Simulation summary

- (1 1 0) Mg3Nb2O8 surface (space group Cmce, #64), outermost layer O, subsurface half a layer of O and MgNbO: DFT-r2SCAN displacement of surface oxygen atoms away from the middle of the slab 0.27 angstrom
- Ag2CdP2S6 (space group C2/c, #15): r2SCAN+rVV10 Pugh's ductility index (B/G) 2.56, longitudinal elastic wave velocity (vl) 3.87 km/s, speed of sound (transverse waves) 1.96 km/s, mean sound velocity vm 2.20 km/s, Debye temp. 236 K, theoretical minimum κL 0.56 W/m-K